DFT results

| compound | space group | system | method | remark | result |
|---|---|---|---|---|---|
| Sc0.75Ta0.25CoGe | Pnma | randomly substituted solid solution | DFT (r2SCAN) | - | enthalpy of mixing 14.0 meV/atom; alloy interaction parameter 0.225 eV per shared site; calculated density 7.77 g cm⁻³; excess volume relative to Vegard's law 0.0 % |
| Ti2.5V2.5Se4 | I4/m | randomly substituted solid solution | DFT (r2SCAN) | - | enthalpy of mixing 27.8 meV/atom; alloy interaction parameter 0.200 eV per shared site; calculated density 5.60 g cm⁻³; excess volume relative to Vegard's law 0.5 % |
| Y0.5Bi0.5F3 | Pnma | randomly substituted solid solution | DFT (r2SCAN) | - | enthalpy of mixing 6.8 meV/atom; alloy interaction parameter 0.109 eV per shared site; calculated density 6.73 g cm⁻³; excess volume relative to Vegard's law -0.1 % |
| ZnS0.967O0.033 | P63mc | randomly substituted solid solution | DFT (r2SCAN) | - | enthalpy of mixing 10.4 meV/atom; alloy interaction parameter 0.647 eV per shared site; calculated density 4.17 g cm⁻³; excess volume relative to Vegard's law -0.1 % |
| La0.75Sr0.25Rh2Ge2 | I4/mmm | randomly substituted solid solution | DFT (r2SCAN) | - | enthalpy of mixing 2.4 meV/atom; alloy interaction parameter 0.064 eV per shared site; calculated density 8.45 g cm⁻³; excess volume relative to Vegard's law -0.2 % |
| Sc0.75Mo0.25N | Fm-3m | random alloy | DFT (r2SCAN) | - | enthalpy of mixing -99.0 meV/atom; alloy interaction parameter -1.056 eV per shared site; net magnetic spin moment μ_spin 0.00 μB per atom; calculated density 5.45 g cm⁻³; excess volume relative to Vegard's law -1.7 % |
| CaIr0.25Pt0.75O3 | Cmcm | randomly substituted solid solution | DFT (r2SCAN) | - | enthalpy of mixing -1.7 meV/atom; alloy interaction parameter -0.044 eV per shared site; net magnetic spin moment μ_spin 0.00 μB per atom; calculated density 8.23 g cm⁻³; excess volume relative to Vegard's law 0.0 % |
| RuAl0.733Hf0.267 | Pm-3m | randomly substituted solid solution | DFT (r2SCAN) | - | enthalpy of mixing -3.0 meV/atom; alloy interaction parameter -0.030 eV per shared site; calculated density 9.80 g cm⁻³; excess volume relative to Vegard's law 0.7 % |
| W(S0.889Se0.111)2 | P63/mmc | randomly substituted solid solution | r²SCAN+rVV10 | - | enthalpy of mixing 1.1 meV/atom; alloy interaction parameter 0.016 eV per shared site; calculated density 7.76 g cm⁻³; excess volume relative to Vegard's law 0.3 % |
| Zr5Ge2.25Sb0.75 | P63/mcm | random alloy | DFT (r2SCAN) | - | enthalpy of mixing 4.1 meV/atom; alloy interaction parameter 0.058 eV per shared site; net magnetic spin moment μ_spin 0.00 μB per atom; calculated density 7.19 g cm⁻³; excess volume relative to Vegard's law 0.1 % |
| V0.75Cr0.25O2 | Pmma | random alloy | r²SCAN+U | - | enthalpy of mixing -28.4 meV/atom; alloy interaction parameter -0.454 eV per shared site; net magnetic spin moment μ_spin 0.42 μB per atom; calculated density 4.64 g cm⁻³; excess volume relative to Vegard's law 1.5 % |
| SrHf0.5Zr0.5O3 | I4/mcm | randomly substituted solid solution | DFT (r2SCAN) | The cell didn't keep the structure that is given, since the atoms of one kind of site moved 0.35 Å together, so its values are those of a distorted form | enthalpy of mixing -4.1 meV/atom; alloy interaction parameter -0.083 eV per shared site; calculated density 6.51 g cm⁻³; excess volume relative to Vegard's law 0.0 % |
| CoPt0.5Sn0.5F6 | R-3 | random alloy | r²SCAN+U | - | enthalpy of mixing 1.0 meV/atom; alloy interaction parameter 0.031 eV per shared site; net magnetic spin moment μ_spin 0.38 μB per atom; calculated density 5.34 g cm⁻³; excess volume relative to Vegard's law -0.4 % |
| Al3YC3 | R-3m | randomly substituted solid solution | DFT (r2SCAN) | The cell didn't keep the structure that is given, since its atoms moved up to 1.2 Å from their sites, so its values are those of a distorted form | enthalpy of mixing 96.6 meV/atom; alloy interaction parameter 0.902 eV per shared site; calculated density 3.57 g cm⁻³; excess volume relative to Vegard's law 2.2 % |